Computed values

Compound  Space group  Case  Method  Remark  Result
ErFe2Ge2  I4/mmm, tetragonal  (101) surface plane, terminated by Er over Fe and, on the other side, terminated by Fe over Ge  r²SCAN  -  avg. surface energy γs 1.68 J/m2; directionally averaged mean tensile surface stress f -0.2 N/m
RbK2Sn2Cl7  Imm2  -  r²SCAN+rVV10  -  E_hull 64 meV atom⁻¹; cohesive energy of the solid 3.28 eV atom⁻¹; density 2.70 g cm⁻³; formation energy per atom including spin-orbit coupling -1.714 eV atom⁻¹
Bi4Se5S  C2/m  -  r²SCAN+rVV10  -  density 7.06 g cm⁻³; signed distance to the hull of all other phases (positive above) 87 meV atom⁻¹; cohesive energy of the solid 3.03 eV atom⁻¹
AgBSe2  P-1, triclinic  -  r²SCAN+rVV10 shifted to the HSE06 gap  -  n∞ 2.48; electronic dielectric constant 6.14; real part of the complex refractive index at 589 nm 2.79; double refraction at long wavelengths 0.278; refractive-index anisotropy at 589 nm 0.638; direct optical absorption onset E_onset at 1 μm⁻¹ 1.72 eV
CN2Nb3Ti  Immm, orthorhombic  -  r²SCAN+rVV10  -  formation energy -1.1 eV atom⁻¹
B2HfNb  Amm2, orthorhombic  -  r²SCAN  -  Hf-5d N(EF) per eV per Hf atom 0.48; Nb-4d N(EF) per eV per Nb atom 0.63; B-2p N(EF) per eV per B atom 0.076
AgGa3Sr  I4mm, tetragonal  -  MACE-MPA-0 (machine-learned potential)  -  mean atomic volume 22 A^3/atom
C13H9CuN3O3S2  P-1, triclinic  -  r²SCAN+rVV10 shifted to the HSE06 gap  -  index of refraction at 36° to the a-axis for a wavelength of 589 nm 1.72; refractive index at 589 nm at 49° to the c axis 2.02; refractive index at 589 nm at 41° to the c axis 2.17
Cd2Hg2SeTe3  R3m, rhombohedral  -  PET-OMAD-S (machine-learned potential)  without LO-TO splitting  highest phonon wavenumber at q = 0 (without LO–TO splitting) 176 cm-1
Pb6SSe4Te  P3m1, trigonal  -  HSE  -  computed smallest valence-to-conduction band gap at the same k-point 0.826 eV
stannite-type Cu2SiTe4Zn  -  inner-shell 3d5/2 electrons of Te atoms  HSE  -  binding energy EB (E_VBM = 0) 569.80 eV
CuMg2O8P2  P-1, triclinic  -  r²SCAN  -  elastic stiffness C45 -6.4 GPa; elastic stiffness C46 6.0 GPa; elastic stiffness C56 -2.0 GPa
Ba2PtSi3  Fmmm  -  r²SCAN  -  mean ε2 over 800–2500 nm (interband only, no Drude term) 25
Nb2PRbS10  Pc, monoclinic  at 300 K  r²SCAN  -  single-grain lattice thermal conductivity κl (a axis, 100 nm grain) 0.27 W m⁻¹ K⁻¹; lattice thermal conductivity κL of an individual 100 nm crystallite along the b axis 0.23 W m⁻¹ K⁻¹; intragrain lattice thermal conductivity along c for a grain size of 100 nm 1.1 W m⁻¹ K⁻¹
Ni6TiZn3  P2_1/m, monoclinic  -  r²SCAN  -  per-atom electron population of the occupied Ti(3d) states 3.0; Ti 3d-band center vs. EF (occupied states) -2.62 eV; per-atom electron population of the occupied Ni(3d) states 9.0; Ni 3d-band center vs. EF (occupied states) -1.93 eV; per-atom electron population of the occupied Zn(3d) states 10; Zn 3d-band center vs. EF (occupied states) -7.42 eV
Cu(110) [Fm-3m] on top of CoGe(100) [C2/m]  -  -  r²SCAN+rVV10  -  interface separation energy 3.63 J/m2; shortest nearest-neighbor distance across the interface 2.50 Å; contact potential difference (CPD) -0.165 eV